Within r2SCAN, TiFeP (P21/m) is found to have an E_above_hull of 21 meV atom⁻¹, an E_coh per atom of 5.23 eV per atom, a density of states at the Fermi level of 0.49 per eV per atom, an unrenormalised electronic heat capacity coefficient of 3.51 mJ/(mol K²) and a volumetric mass density of 5.95 g/cm^3.

Sr2SnBi2 (Immm) was studied in r2SCAN+rVV10, where its E_above_hull equals 39 meV atom⁻¹, its E_coh per atom equals 3.27 eV per atom, its density of states at the Fermi level equals 0.37 per eV per atom, its unrenormalised electronic heat capacity coefficient equals 4.35 mJ/(mol K²), its volumetric mass density equals 6.92 g/cm^3 and its ΔE_f with SOC equals -0.778 eV per atom.

Within PBEsol+DMFT, La2CoAuC (P4/mmm) is found to have a Sommerfeld coefficient of 7.240 mJ/(mol K²).

PrNiSi (P4/nmm) was studied in PBEsol+DMFT, where its Sommerfeld coefficient equals 7.101 mJ/(mol K²).

Within r2SCAN, Sr2Au5Ga3 (P-4m2) is found to have an E_above_hull of 61 meV atom⁻¹, an E_coh per atom of 3.49 eV per atom, a density of states at the Fermi level of 0.26 per eV per atom, an unrenormalised electronic heat capacity coefficient of 6.2 mJ/(mol K²), a volumetric mass density of 10.46 g/cm^3 and a ΔE_f with SOC of -0.572 eV per atom.

Within r2SCAN, YCrAs3 (Pmc21) is found to have an E_above_hull of 124 meV atom⁻¹, an E_coh per atom of 4.01 eV per atom, a density of states at the Fermi level of 0.40 per eV per atom, an unrenormalised electronic heat capacity coefficient of 4.70 mJ/(mol K²) and a volumetric mass density of 6.27 g/cm^3.

Cu2CdGeSe2S2 (Fmm2) was studied in r2SCAN, where its Cv (T = 50 K) equals 67.2 J/(mol K), its Cv (T = 100 K) equals 124.8 J/(mol K), its Cv (T = 200 K) equals 172.0 J/(mol K), its Cv (T = 298 K) equals 186.4 J/(mol K), its Cv (T = 600 K) equals 196.0 J/(mol K) and its Cv (T = 1000 K) equals 198.4 J/(mol K).

Within r2SCAN, LaNi4Sn2 (I4/mcm) is found to have an E_above_hull of 8 meV atom⁻¹, an E_coh per atom of 4.56 eV per atom, a density of states at the Fermi level of 0.56 per eV per atom, an unrenormalised electronic heat capacity coefficient of 9.24 mJ/(mol K²), a volumetric mass density of 8.66 g/cm^3 and a ΔE_f with SOC of -0.405 eV per atom.